Within r2SCAN+U, TlFe(PO₄)₂ (#119) is found to have a sizes of spin moments (with spin-orbit coupling, Fe) of 4.16 μB.

Within r2SCAN, the Sc-Pd-Ag compound Sc₆PdAg₅ (#65) is found to have a unscreened plasma energy of free electrons of 4.72 eV, a least unscreened plasma energy over polarisations of 4.44 eV, a lowest plasmon of 11.26 eV, a plasmonic quality −ε1/ε2 at 633 nm of 0.48, a sunlight absorbed by an opaque piece of 40 % and a daylight through a 10 nm film of 55 %.

Within r2SCAN, changchengite (BiIrS) is found to have a static dielectric constant of 26.

Within MACE-MPA-0 (machine-learned potential), ScTa2Ga4 (I4/mmm) is found to have a bulk modulus of 123 GPa.

Within HSE06 with spin–orbit coupling, electron carriers in Ca₃SeO₆ (#148) is found to have a Seebeck coefficient at 300 K (doping 1e+18 per cm³) of -450 μV/K, a Seebeck coefficient at 300 K (doping 1e+19 per cm³) of -257 μV/K, a Seebeck coefficient at 300 K (doping 1e+20 per cm³) of -96 μV/K and a Seebeck coefficient at 300 K (doping 1e+21 per cm³) of -26 μV/K.

Within r2SCAN+rVV10, AuTe₂Se (#12) is found to have an interband ε2 (0.5 eV) of 89, an interband ε2 (0.75 eV) of 58, an interband ε2 (1 eV) of 54, an interband ε2 (1.25 eV) of 52, an interband ε2 (1.5 eV) of 33 and an interband ε2 (2 eV) of 17.

Within r2SCAN, ErInO3 (P63cm) is found to have a density of 8.01 g/cm³ and an energy above competing phases of 15 meV/atom.

Within r2SCAN, YRh4Al8 (I4/mmm) is found to have a resistivity times mean free path along worst axis of 19.5 ×10⁻¹⁶ Ω m².

Within r2SCAN, SrAg2BS4 (I-42m) is found to have a plasma frequency of 2.33 eV, a rms Fermi velocity of 3.13 ×10⁵ m/s, a resistivity times mean free path of 32.2 ×10⁻¹⁶ Ω m², a lowest plasma frequency of 2.21 eV, a highest plasma frequency of 2.39 eV and a resistivity times mean free path along best axis of 30.6 ×10⁻¹⁶ Ω m².

ruthenium chromium antimonide (RuCrSb₂) (#26) (FM configuration) was studied in r2SCAN, where its density of states within about 0.4 eV of the Fermi level equals 0.375 states/eV per atom, its spin polarisation near the Fermi level equals -9.83 % and its largest spin moment on one atom equals 3.365 μB.

Within HSE06, the (001) surface of uranium tungsten carbide (UWC₂) (#62) (11.0 Å thick film) is found to have a work function of 5.0 eV.

the Mg-Au compound MgAu₂ (#12) was studied in r2SCAN, where its nearest neighbours (Mg–Au) equals 2.79 Å and its nearest neighbours (Au–Au) equals 2.84 Å.

Sm₂O₂Te(103) covered by Au(111) was studied in r2SCAN+rVV10, where its shortest distance across equals 2.37 Å and its interface dipole equals 1.43 eV.

Ti₂AlN(0001) covered by Ag(111), lattice match 2 was studied in r2SCAN+rVV10, where its work of separation equals 3.42 J/m², its shortest distance across equals 2.79 Å and its contact potential equals -0.479 eV.

WTeSe/SnSe bilayer was studied in r2SCAN+rVV10 with HSE06 band edges, where its electron barrier from the lower sheet into the upper equals -0.687 eV.

Tin-119 Mössbauer spectra of Ca-Au-Sn compound CaAu₃Sn (#129) was studied in r2SCAN, where its isomer shift against CaSnO3 or SnO2 (Sn) equals 1.69 mm/s, its quadrupole splitting (Sn) equals -0.20 mm/s, its field gradient Vzz (Sn) equals 2.41 ×10²¹ V/m² and its field gradient's asymmetry (Sn) equals 0.00.

Fm-3m Co2FeAl(111) on P63/mmc Zn(0001) was studied in r2SCAN+rVV10, where its work of separation equals 3.48 J/m², its shortest distance across equals 2.38 Å and its contact potential equals -0.21 eV.

thallium nickel sulfide (TlNiS) (#14) was studied in r2SCAN+rVV10, where its interband ε2 (3 eV) equals 10 and its interband ε2 (5 eV) equals 6.7.

Electrons in Ag3PS4 (Pmn21) was studied in HSE06 with spin–orbit coupling, where its highest power factor over relaxation time (with a coefficient of at least 100 microvolt per K, 900 K) equals 10 ×10¹⁰ W/(m K² s).

In3BAs2Sb2 (Pmm2) was studied in PET-MAD-S 1.6 (machine-learned potential), where its lowest optical phonon at the zone centre (negative if imaginary) equals 33.92 cm⁻¹.

ordered In₀.₅Ga₀.₅Sb₀.₇₅As₀.₂₅ (#6) was studied in r2SCAN, where its mean distance from the Sb site to its 4 nearest neighbours equals 2.730 Å.

Within r2SCAN, Nb2V3W6 (C2/m) is found to have a net magnetic moment of 0.0 μB/atom.

Within PBEsol, titania(B) (+1% axial strain in the [001] direction) is found to have an energy relative to the unstrained cell of 0.744 meV/atom and a uniaxial stress, positive in tension of 2.011 GPa.

Within r2SCAN, rhodium silicide (Rh₃Si₄) (#62) is found to have a formation energy of -0.7 eV/atom.

A neutral Ca vacancy (V_Ca) in Ca-Pd compound Ca₅Pd₂ (#15) (8f site at (0.22, 0.08, 0.32), Ca-rich conditions) was studied in r2SCAN, where its unrelaxed formation energy equals 1.82 eV and its change of net moment equals 0.0 μB.

Within HSE06, the (100) surface of strontium palladium ruthenium germanide (SrPdRuGe₂) (#119) (6.3 Å thick film) is found to have a calculated band gap of 0.0 eV.

Within r2SCAN+rVV10, Ga₄GeSb₂Te (#121) (at a temperature of 600 K) is found to have a lattice thermal conductivity (a) of 6.2 W/(m K), a lattice thermal conductivity (b) of 6.2 W/(m K) and a lattice thermal conductivity (c) of 5.6 W/(m K).

MoTeSe (#187) was studied in r2SCAN+rVV10, where its energy above hull equals 31 meV/atom, its cohesive energy equals 4.24 eV/atom, its density equals 7.28 g/cm³ and its formation energy with spin-orbit coupling equals -0.494 eV/atom.

fluorite thoria was studied in r2SCAN, where its mean Bader basin volume (Th) equals 17.2 Å³ and its mean Bader basin volume (O) equals 13.4 Å³.

ordered BeGe₀.₅Si₀.₅N₂ (#82) was studied in r2SCAN+rVV10, where its largest acousto-optic figure of merit for longitudinal sound equals 0.56 10⁻¹⁵ s³/kg, its largest Brillouin figure n⁷p²/ρv equals 12.7 10⁻⁹ m² s/kg, its change of the mean refractive index with pressure equals -1.19 10⁻³ per GPa and its largest stress-optic coefficient equals 2.50 per TPa.

CsNaBa2Hg2Se2S2F2 (C2/m) was studied in r2SCAN+rVV10, where its calculated band gap equals 1.3 eV.

calcium yttrium hafnium phosphide (CaY₂HfP₄) (#10) was studied in r2SCAN, where its elastic constant (C11) equals 176 GPa, its elastic constant (C12) equals 43.7 GPa, its elastic constant (C13) equals 57.1 GPa, its elastic constant (C22) equals 170 GPa, its elastic constant (C23) equals 56.6 GPa and its elastic constant (C33) equals 159 GPa.